DFT results

Ag<sub>3</sub>(AsF<sub>6</sub>)Br<sub>2</sub> in C2/m; r2SCAN; occupation n_4p per Br atom: 5.5; DOS-weighted average of E − E<sub>VBM</sub> over occupied Br 4p states: -2.66 eV; occupation n_2p per F atom: 5.6; DOS-weighted average of E − E<sub>VBM</sub> over occupied F 2p states: -5.16 eV
U(BH<sub>4</sub>)<sub>4</sub> in Cmcm; r2SCAN+rVV10; occupation n_1s per H atom: 0.9; DOS-weighted average of E − E<sub>VBM</sub> over occupied H 1s states: -4.51 eV